Pd₇InGa₂ (space group I4/mmm)
functional: r²SCAN
Im ε_inter at ħω = 0.5 eV: 58
Im ε_inter at ħω = 0.75 eV: 56
Im ε_inter at ħω = 1 eV: 51
Im ε_inter at ħω = 1.25 eV: 28
Im ε_inter at ħω = 1.5 eV: 24
Im ε_inter at ħω = 2 eV: 20

RuRhNi₂Cu₈ (space group I4/mmm)
functional: HLE17
remark: doubtful
spin polarization P close to the Fermi level: -12.41 %

P4/nmm Ba₂OTe(001)/P4/nmm CaHBr(001) junction
functional: r²SCAN+rVV10 with HSE06 band edges
hole barrier from the film into the substrate: 3.03 eV
electron barrier from the substrate into the film: 0.289 eV

bcc argon
functional: HSE06+D3
calculated energy gap: 10.16 eV
observed: Ar (solid): band gap = 14.2 eV (direct)

YVFe₂ (space group P4/mmm)
functional: r²SCAN
orbital-resolved DOS at E_F for Y 4d (eV⁻¹ per Y atom): 0.80
orbital-resolved DOS at E_F for V 3d (eV⁻¹ per V atom): 0.64
orbital-resolved DOS at E_F for Fe 3d (eV⁻¹ per Fe atom): 1.53

H₂GaBr₅ (space group P1)
functional: HSE06+D3(BJ)
calculated energy gap: 4.70 eV

ZnAl₂Te₄ (zinc aluminum telluride) (space group I4̄)
functional: r²SCAN+rVV10
atomic volume: 30.4 Å^3/atom

BaNd₂ZnS₅ (space group I4/mcm)
functional: r²SCAN
bulk modulus K: 67 GPa